Bi3RhSr (space group Pmn2_1); r²SCAN+rVV10; zz component of the Sr electric-field-gradient tensor in its principal axis system: -4.38 ×10²¹ V/m²; EFG asymmetry parameter η at the Sr site: 0.49; size of the Sr NMR quadrupolar coupling CQ: 32.3 MHz; highest Sr NQR frequency: 5.28 MHz; zz component of the Rh electric-field-gradient tensor in its principal axis system: -3.68 ×10²¹ V/m²; EFG asymmetry parameter η at the Rh site: 0.42
Li4In3RhO8 (space group R-3m); r2SCAN; zz component of the In electric-field-gradient tensor in its principal axis system: 4.12 ×10²¹ V/m²; EFG asymmetry parameter η at the In site: 0.06; size of the In NMR quadrupolar coupling CQ: 76.8 MHz; highest In NQR frequency: 12.8 MHz; zz component of the Rh electric-field-gradient tensor in its principal axis system: -1.37 ×10²¹ V/m²; EFG asymmetry parameter η at the Rh site: 0.00
Al12Cu7Ca2 (space group P-3); r2SCAN; zz component of the Ca electric-field-gradient tensor in its principal axis system: -1.48 ×10²¹ V/m²; EFG asymmetry parameter η at the Ca site: 0.00; size of the Ca NMR quadrupolar coupling CQ: 1.46 MHz; highest Ca NQR frequency: 0.314 MHz
Zn2Pd3Zr (space group P4/mmm); r2SCAN; zz component of the Zr electric-field-gradient tensor in its principal axis system: -5.84 ×10²¹ V/m²; EFG asymmetry parameter η at the Zr site: 0.00; size of the Zr NMR quadrupolar coupling CQ: 24.9 MHz; highest Zr NQR frequency: 7.46 MHz; zz component of the Zn electric-field-gradient tensor in its principal axis system: -0.23 ×10²¹ V/m²; EFG asymmetry parameter η at the Zn site: 0.00
Fr2SeBr4Cl2 (space group I4/mmm); r²SCAN+rVV10; zz component of the Fr electric-field-gradient tensor in its principal axis system: -2.23 ×10²¹ V/m²; EFG asymmetry parameter η at the Fr site: 0.00; zz component of the Se electric-field-gradient tensor in its principal axis system: 8.63 ×10²¹ V/m²; EFG asymmetry parameter η at the Se site: 0.00; zz component of the Br electric-field-gradient tensor in its principal axis system: 48.1 ×10²¹ V/m²; EFG asymmetry parameter η at the Br site: 0.03
Pd12Mn3Mo (space group P4/mmm); r2SCAN; zz component of the Mo electric-field-gradient tensor in its principal axis system: 1.52 ×10²¹ V/m²; EFG asymmetry parameter η at the Mo site: 0.00; size of the Mo NMR quadrupolar coupling CQ: 0.811 MHz; highest Mo NQR frequency: 0.243 MHz
Bi2In2Mg (space group Cm); r²SCAN+rVV10; zz component of the Mg electric-field-gradient tensor in its principal axis system: 1.00 ×10²¹ V/m²; EFG asymmetry parameter η at the Mg site: 0.51; size of the Mg NMR quadrupolar coupling CQ: 4.79 MHz; highest Mg NQR frequency: 1.37 MHz
NbNi4Ga (space group C2/m); r2SCAN; zz component of the Nb electric-field-gradient tensor in its principal axis system: -5.04 ×10²¹ V/m²; EFG asymmetry parameter η at the Nb site: 0.86; size of the Nb NMR quadrupolar coupling CQ: 39.0 MHz; highest Nb NQR frequency: 6.09 MHz; zz component of the Ga electric-field-gradient tensor in its principal axis system: -4.24 ×10²¹ V/m²; EFG asymmetry parameter η at the Ga site: 0.28
AmAg5Ra2S6 (space group C2/m); r2SCAN; zz component of the Ra electric-field-gradient tensor in its principal axis system: -5.18 ×10²¹ V/m²; EFG asymmetry parameter η at the Ra site: 0.90
RhRu2ScC (space group P4/mmm); r2SCAN; zz component of the Sc electric-field-gradient tensor in its principal axis system: -0.61 ×10²¹ V/m²; EFG asymmetry parameter η at the Sc site: 0.00; size of the Sc NMR quadrupolar coupling CQ: 3.25 MHz; highest Sc NQR frequency: 0.696 MHz; zz component of the Ru electric-field-gradient tensor in its principal axis system: 5.95 ×10²¹ V/m²; EFG asymmetry parameter η at the Ru site: 0.46
In4Co2Zr5 (space group Pbam); r2SCAN; zz component of the Co electric-field-gradient tensor in its principal axis system: 5.22 ×10²¹ V/m²; EFG asymmetry parameter η at the Co site: 0.15; size of the Co NMR quadrupolar coupling CQ: 53.0 MHz; highest Co NQR frequency: 11.3 MHz
Sr2Cu2Ga (space group Immm); r2SCAN; zz component of the Sr electric-field-gradient tensor in its principal axis system: -2.16 ×10²¹ V/m²; EFG asymmetry parameter η at the Sr site: 0.74; size of the Sr NMR quadrupolar coupling CQ: 15.9 MHz; highest Sr NQR frequency: 2.53 MHz; zz component of the Cu electric-field-gradient tensor in its principal axis system: 5.60 ×10²¹ V/m²; EFG asymmetry parameter η at the Cu site: 0.12
La3AsP2 (space group I4/mmm); r²SCAN+rVV10; zz component of the As electric-field-gradient tensor in its principal axis system: 0.60 ×10²¹ V/m²; EFG asymmetry parameter η at the As site: 0.00; size of the As NMR quadrupolar coupling CQ: 4.53 MHz; highest As NQR frequency: 2.27 MHz; zz component of the P electric-field-gradient tensor in its principal axis system: -0.18 ×10²¹ V/m²; EFG asymmetry parameter η at the P site: 0.00
C11H17N5O (space group P-1); r²SCAN+rVV10; zz component of the O electric-field-gradient tensor in its principal axis system: -13.2 ×10²¹ V/m²; EFG asymmetry parameter η at the O site: 0.48; size of the O NMR quadrupolar coupling CQ: 8.18 MHz; highest O NQR frequency: 2.36 MHz
Ta10NiBa4O30 (space group C2); r²SCAN+U; zz component of the Ni electric-field-gradient tensor in its principal axis system: 5.53 ×10²¹ V/m²; EFG asymmetry parameter η at the Ni site: 0.66; size of the Ni NMR quadrupolar coupling CQ: 21.7 MHz; highest Ni NQR frequency: 11.6 MHz
KPrS2 (space group R-3m); r²SCAN+rVV10; zz component of the K electric-field-gradient tensor in its principal axis system: -1.19 ×10²¹ V/m²; EFG asymmetry parameter η at the K site: 0.00; size of the K NMR quadrupolar coupling CQ: 1.74 MHz; highest K NQR frequency: 0.871 MHz; zz component of the S electric-field-gradient tensor in its principal axis system: 0.103 ×10²¹ V/m²; EFG asymmetry parameter η at the S site: 0.00
C11H11ClN5O7Re (space group P-1); r²SCAN+rVV10; zz component of the Re electric-field-gradient tensor in its principal axis system: 3.96 ×10²¹ V/m²; EFG asymmetry parameter η at the Re site: 0.29; size of the Re NMR quadrupolar coupling CQ: 186 MHz; highest Re NQR frequency: 54.9 MHz; zz component of the Cl electric-field-gradient tensor in its principal axis system: 0.40 ×10²¹ V/m²; EFG asymmetry parameter η at the Cl site: 0.96
Ta2Co3Zn2 (space group R-3m); r2SCAN; zz component of the Ta electric-field-gradient tensor in its principal axis system: 30.1 ×10²¹ V/m²; EFG asymmetry parameter η at the Ta site: 0.00; size of the Ta NMR quadrupolar coupling CQ: 2310 MHz; highest Ta NQR frequency: 495 MHz; zz component of the Zn electric-field-gradient tensor in its principal axis system: -3.16 ×10²¹ V/m²; EFG asymmetry parameter η at the Zn site: 0.00
Rh5La2B4 (space group Fmmm); r2SCAN; zz component of the La electric-field-gradient tensor in its principal axis system: -21.1 ×10²¹ V/m²; EFG asymmetry parameter η at the La site: 0.96; size of the La NMR quadrupolar coupling CQ: 105 MHz; highest La NQR frequency: 20.3 MHz; zz component of the B electric-field-gradient tensor in its principal axis system: 0.53 ×10²¹ V/m²; EFG asymmetry parameter η at the B site: 0.67
RhBa6As2Br3 (space group C2/m); r²SCAN+rVV10; zz component of the Rh electric-field-gradient tensor in its principal axis system: 0.15 ×10²¹ V/m²; EFG asymmetry parameter η at the Rh site: 0.96; zz component of the As electric-field-gradient tensor in its principal axis system: 3.81 ×10²¹ V/m²; EFG asymmetry parameter η at the As site: 0.00; size of the As NMR quadrupolar coupling CQ: 28.6 MHz; highest As NQR frequency: 14.3 MHz
AlPd4Y2Si3 (space group P-4m2); r2SCAN; zz component of the Y electric-field-gradient tensor in its principal axis system: 3.19 ×10²¹ V/m²; EFG asymmetry parameter η at the Y site: 0.75; zz component of the Al electric-field-gradient tensor in its principal axis system: -1.63 ×10²¹ V/m²; EFG asymmetry parameter η at the Al site: 0.00; size of the Al NMR quadrupolar coupling CQ: 5.77 MHz; highest Al NQR frequency: 1.73 MHz
Ga3O7As (space group R3m); r2SCAN; zz component of the Ga electric-field-gradient tensor in its principal axis system: -4.73 ×10²¹ V/m²; EFG asymmetry parameter η at the Ga site: 0.30; size of the Ga NMR quadrupolar coupling CQ: 19.6 MHz; highest Ga NQR frequency: 9.93 MHz; zz component of the As electric-field-gradient tensor in its principal axis system: 8.14 ×10²¹ V/m²; EFG asymmetry parameter η at the As site: 0.00
C9H11FN2O3 (space group P-1); r²SCAN+rVV10; zz component of the F electric-field-gradient tensor in its principal axis system: 28.8 ×10²¹ V/m²; EFG asymmetry parameter η at the F site: 0.13
InPd2Sr (space group Pmma); r2SCAN; zz component of the Sr electric-field-gradient tensor in its principal axis system: -2.25 ×10²¹ V/m²; EFG asymmetry parameter η at the Sr site: 0.65; size of the Sr NMR quadrupolar coupling CQ: 16.6 MHz; highest Sr NQR frequency: 2.66 MHz; zz component of the In electric-field-gradient tensor in its principal axis system: 12.7 ×10²¹ V/m²; EFG asymmetry parameter η at the In site: 0.18
Ti2Mn2LaSr3O12 (space group R-3m); r²SCAN+U; zz component of the La electric-field-gradient tensor in its principal axis system: -5.53 ×10²¹ V/m²; EFG asymmetry parameter η at the La site: 0.02; size of the La NMR quadrupolar coupling CQ: 27.5 MHz; highest La NQR frequency: 5.90 MHz; zz component of the Mn electric-field-gradient tensor in its principal axis system: -3.08 ×10²¹ V/m²; EFG asymmetry parameter η at the Mn site: 0.16
Al4Ga4Mg3 (space group Immm); r2SCAN; zz component of the Al electric-field-gradient tensor in its principal axis system: -1.01 ×10²¹ V/m²; EFG asymmetry parameter η at the Al site: 0.12; size of the Al NMR quadrupolar coupling CQ: 3.57 MHz; highest Al NQR frequency: 1.07 MHz
MnZr3Sc3Te2 (space group P-62m); r2SCAN; zz component of the Te electric-field-gradient tensor in its principal axis system: -6.28 ×10²¹ V/m²; EFG asymmetry parameter η at the Te site: 0.00
K2SiCl6 (space group Fm-3m); r²SCAN+rVV10; zz component of the K electric-field-gradient tensor in its principal axis system: 0.00 ×10²¹ V/m²; zz component of the Si electric-field-gradient tensor in its principal axis system: 0.00 ×10²¹ V/m²; zz component of the Cl electric-field-gradient tensor in its principal axis system: 18.0 ×10²¹ V/m²; EFG asymmetry parameter η at the Cl site: 0.00; size of the Cl NMR quadrupolar coupling CQ: 35.6 MHz; highest Cl NQR frequency: 17.8 MHz
Ru3V2Sc (space group P4/mmm); r2SCAN; zz component of the Sc electric-field-gradient tensor in its principal axis system: -0.02 ×10²¹ V/m²; zz component of the V electric-field-gradient tensor in its principal axis system: -0.52 ×10²¹ V/m²; EFG asymmetry parameter η at the V site: 0.00; size of the V NMR quadrupolar coupling CQ: 0.657 MHz; highest V NQR frequency: 0.141 MHz
NaAg4Br6 (space group Amm2); r²SCAN+rVV10; zz component of the Na electric-field-gradient tensor in its principal axis system: 0.36 ×10²¹ V/m²; EFG asymmetry parameter η at the Na site: 0.69; size of the Na NMR quadrupolar coupling CQ: 0.910 MHz; highest Na NQR frequency: 0.490 MHz
FeVP (space group Pnma); r2SCAN; zz component of the V electric-field-gradient tensor in its principal axis system: -3.13 ×10²¹ V/m²; EFG asymmetry parameter η at the V site: 0.04; size of the V NMR quadrupolar coupling CQ: 3.93 MHz; highest V NQR frequency: 0.842 MHz; zz component of the Fe electric-field-gradient tensor in its principal axis system: -2.01 ×10²¹ V/m²; EFG asymmetry parameter η at the Fe site: 0.53
KRb3Cs4Br8 (space group R-3m); r²SCAN+rVV10; zz component of the Rb electric-field-gradient tensor in its principal axis system: 1.16 ×10²¹ V/m²; EFG asymmetry parameter η at the Rb site: 0.39; size of the Rb NMR quadrupolar coupling CQ: 3.73 MHz; highest Rb NQR frequency: 1.91 MHz; zz component of the K electric-field-gradient tensor in its principal axis system: 0.31 ×10²¹ V/m²; EFG asymmetry parameter η at the K site: 0.00